- zincblende InP (F4̄3m), substitutional O impurity at the P site: r²SCAN+rVV10 with HSE06 band edges 300 K emission peak width (FWHM) for capture of a VBM hole by the 0 charge state 0.24 eV
- alpha-Si3N4 (P31c), B on Si's site, site 6c at 0.09 0.83 0.29: r²SCAN with HSE06 band edges emission FWHM at 300 K for electron capture in charge state 0 0.65 eV
- LiNbO3-type ZnTiO₃, substitutional Al impurity at the Zn site: r²SCAN with HSE06 band edges (remark: further charges may be stable) 300 K emission peak width (FWHM) for capture of a VBM hole by the 0 charge state 0.60 eV
- InAl₃Sb₄ (P4̄3m), Al vacancy defect: r²SCAN+rVV10 with HSE06 band edges (remark: further charges may be stable) emission FWHM at 300 K for electron capture in charge state -1 0.19 eV
- baddeleyite-type TaON, Ta self-interstitial: r²SCAN with HSE06 band edges (remark: further charges may be stable) 300 K emission peak width (FWHM) for capture of a VBM hole by the +3 charge state 0.44 eV
- fluorite CaF₂, substitutional Li impurity at the Ca site: r²SCAN with HSE06 band edges emission FWHM at 300 K for electron capture in charge state 0 1.06 eV
- HgCd₃Cl₈ (R3̄m), Cl self-interstitial: r²SCAN+rVV10 with HSE06 band edges 300 K emission peak width (FWHM) for capture of a VBM hole by the -1 charge state 0.59 eV